Computed values

compound  symmetry  theory  remark  magnetic moment [μB per formula unit]
Hf15PbGe16  Cm, No. 8  r²SCAN  -  0.00
Ba2RuO5(OH)  Cm  r²SCAN  -  0.00
GeCN2  R-3m, No. 166  r2SCAN+D4  -  0.00
MgScTi4Co6  I4/mmm  rVV10  another spin order may be lower  3.11
Ag5Cu3S4  C2/m, No. 12  r2SCANh  -  0.00
Ca3Hf2Ta2O12  Pn-3  r²SCAN  -  0.00
Th5Os2  C2/c  r2SCAN+rVV10  -  0.00
CsZnSbTeSe2  Cmc2_1, No. 36  r²SCAN  -  0.00
Ce2O2S  P-3m1, No. 164  vdW-DF2  -  2.00
Cs4RhO4  C2/m, No. 12  WC  another spin order may be lower  3.00
Ba2La2Se5  Cmce, No. 64  r²SCAN  -  0.00
BiSbOS2  P4/nmm  r2SCAN+D4  -  0.00